First-principles data

r2SCAN predicts that Ti3Ni4Sb4 (space group I-42m) has a S_vib(50 K) of 22 J/(mol K), a S_vib(100 K) of 90 J/(mol K), a S_vib(200 K) of 224 J/(mol K), a S_vib(298 K) of 321 J/(mol K), a S_vib(600 K) of 505 J/(mol K) and a S_vib(1000 K) of 644 J/(mol K).

r2SCAN predicts that Li3PuSb2 (space group P-3m1) has an energy above the hull (EAH) of 0.0 meV/atom, an E_coh of 3.05 eV atom⁻¹, an electronic DOS g(EF) of 0.08 per eV per atom, a bare Sommerfeld coefficient of 1.08 mJ/(mol K²), a density ρ of 6.33 g/cc and a formation enthalpy with spin-orbit coupling of -0.856 eV atom⁻¹.

r2SCAN predicts that Mg3Ag5 (space group P4/mmm) has an energy above the hull (EAH) of 13 meV/atom, an E_coh of 2.59 eV atom⁻¹, an electronic DOS g(EF) of 0.28 per eV per atom, a bare Sommerfeld coefficient of 5.36 mJ/(mol K²) and a density ρ of 7.16 g/cc.

r2SCAN predicts that Laves phase U2Fe3Ge has an energy above the hull (EAH) of 11 meV/atom, an E_coh of 4.95 eV atom⁻¹, an electronic DOS g(EF) of 1.07 per eV per atom, a bare Sommerfeld coefficient of 15.18 mJ/(mol K²), a density ρ of 12.67 g/cc and a formation enthalpy with spin-orbit coupling of -0.180 eV atom⁻¹.

r2SCAN predicts that Sc3TiZn4 (space group P4/mmm) has an energy above the hull (EAH) of 16 meV/atom, an E_coh of 3.19 eV atom⁻¹, an electronic DOS g(EF) of 0.60 per eV per atom, a bare Sommerfeld coefficient of 11.28 mJ/(mol K²) and a density ρ of 5.21 g/cc.

r2SCAN gives Ca3N2 (space group P63/mmc) an entropy at 298.15 K of 121.40 J/(mol K). When Ca3N2 (Ia-3) is measured, the standard entropy is 105 J/(mol K) (single crystal, 298 K).

r2SCAN predicts that Ca4AgInN2 (space group Amm2) has an energy above the hull (EAH) of 31 meV/atom, an E_coh of 3.65 eV atom⁻¹, an electronic DOS g(EF) of 0.24 per eV per atom, a bare Sommerfeld coefficient of 4.56 mJ/(mol K²) and a density ρ of 4.00 g/cc.

r2SCAN gives Ca2Pt4CuGa3 (space group P-4m2) an energy above the hull (EAH) of 15 meV/atom, an E_coh of 4.80 eV atom⁻¹, an electronic DOS g(EF) of 0.35 per eV per atom, a bare Sommerfeld coefficient of 8.4 mJ/(mol K²), a density ρ of 10.33 g/cc and a formation enthalpy with spin-orbit coupling of -0.840 eV atom⁻¹.

r2SCAN+DMFT at 600 K with a fixed double counting predicts that Ti4ZnBi2 (space group I4/mcm) has a relative DMFT spectral weight of the magnetic ions at the poorer gap edge (taken as 0 for no gap or a gap set by a wide band) of 0.00 % and an electronic heat capacity coefficient by DMFT of 32.9 mJ/(mol K²).

r2SCAN+U gives TiGeMoO6 (space group P-31c) a S_vib(50 K) of 5.4 J/(mol K), a S_vib(100 K) of 25.2 J/(mol K), a S_vib(200 K) of 84.6 J/(mol K), a S_vib(298 K) of 142.2 J/(mol K), a S_vib(600 K) of 274.5 J/(mol K) and a S_vib(1000 K) of 383.4 J/(mol K).

PET-OMAD-S (machine-learned potential) predicts that Mo3AsP2 (space group R32) has a mean linear expansion coefficient α at 300 K of 6.660 ppm/°C, a Grüneisen parameter at 300 K of 1.613, an isobaric heat capacity at 300 K of 132.00 J/(mol K) and an entropy at 298.15 K of 139.86 J/(mol K).

r2SCAN predicts that Ta5Ga2Sb (space group Fmmm) has an energy above the hull (EAH) of 29 meV/atom, an E_coh of 6.27 eV atom⁻¹, an electronic DOS g(EF) of 0.52 per eV per atom, a bare Sommerfeld coefficient of 9.84 mJ/(mol K²), a density ρ of 14 g/cc and a formation enthalpy with spin-orbit coupling of -0.281 eV atom⁻¹.

first-order quasi-harmonic phonons in HSE06 (with r2SCAN's k-mesh correction) gives ZnAl2GeN4 (space group I-42m) a KR (300 K, HSE06) of 195.5 GPa, an average linear CTE (300–1000 K, HSE06) of 5.1 ppm/°C, an orientationally averaged CLTE at T = 300 K calculated with HSE06 of 3.5 ppm/°C, an average Grüneisen parameter at 300 K (HSE06) of 0.82, a specific heat at constant pressure at 300 K calculated with HSE06 of 130.4 J/(mol K) and a thermal pressure coefficient γV at 300 K calculated with HSE06 of 2.04 MPa/K.

r2SCAN gives SrNi3As2 (space group C2/m) an energy above the hull (EAH) of 47 meV/atom, an E_coh of 4.17 eV atom⁻¹, an electronic DOS g(EF) of 0.75 per eV per atom, a bare Sommerfeld coefficient of 10.56 mJ/(mol K²) and a density ρ of 6.91 g/cc.

PBEsol+DMFT gives Ta3NbFe4Co4Ga4 (space group P-43m) ((111) biaxial strain, ε = -3%) an electronic specific heat coefficient Cel/T of 85.39 mJ/(mol K²).

r2SCAN predicts that SrCo2Zn9 (space group I4_1/amd) has an energy above the hull (EAH) of 65 meV/atom, an E_coh of 2.17 eV atom⁻¹, an electronic DOS g(EF) of 0.44 per eV per atom, a bare Sommerfeld coefficient of 12.5 mJ/(mol K²) and a density ρ of 7.13 g/cc.

PBEsol+DMFT gives In2CuCl2Br2 (space group I4/mmm) an electronic specific heat coefficient Cel/T of 11.389 mJ/(mol K²).

r2SCAN+U, quasi-harmonic to first order, at constant pressure, with the electrons' part, if any gives Sm7Mo7O30 (space group R-3) a Cp(300 K) from r2SCAN+U of 845 J/(mol K).

r2SCAN predicts that Sc2FeCu (space group Fm-3m) has an energy above the hull (EAH) of 153 meV/atom, an E_coh of 4.21 eV atom⁻¹, an electronic DOS g(EF) of 0.93 per eV per atom, a bare Sommerfeld coefficient of 8.76 mJ/(mol K²) and a density ρ of 5.29 g/cc.

r2SCAN predicts that Rh9IrZn2 (space group P4/mmm) has an energy above the hull (EAH) of 49 meV/atom, an E_coh of 5.02 eV atom⁻¹, an electronic DOS g(EF) of 1.03 per eV per atom, a bare Sommerfeld coefficient of 29.2 mJ/(mol K²), a density ρ of 12.6 g/cc and a formation enthalpy with spin-orbit coupling of -0.106 eV atom⁻¹.

r2SCAN gives Cu2AgZn2 (space group C2/m) an energy above the hull (EAH) of 61 meV/atom, an E_coh of 2.75 eV atom⁻¹, an electronic DOS g(EF) of 0.24 per eV per atom, a bare Sommerfeld coefficient of 2.85 mJ/(mol K²) and a density ρ of 8.99 g/cc.

r2SCAN gives GdCdGa (space group P-62m) an energy above the hull (EAH) of 0.0 meV/atom, an E_coh of 3.21 eV atom⁻¹, an electronic DOS g(EF) of 0.12 per eV per atom, a bare Sommerfeld coefficient of 0.84 mJ/(mol K²) and a density ρ of 8.36 g/cc.

PBEsol+DMFT predicts that TiWPtAl3 (space group Amm2) (-3% [010] uniaxial strain) has an electronic specific heat coefficient Cel/T of 3.606 mJ/(mol K²).

r2SCAN gives CsLi2BS3 (space group Pnma) a constant-volume heat capacity at 50 K of 48.3 J/(mol K), a constant-volume heat capacity at 100 K of 79.8 J/(mol K), a constant-volume heat capacity at 200 K of 122.5 J/(mol K), a constant-volume heat capacity at 298 K of 142.8 J/(mol K), a constant-volume heat capacity at 600 K of 164.5 J/(mol K) and a constant-volume heat capacity at 1000 K of 170.8 J/(mol K).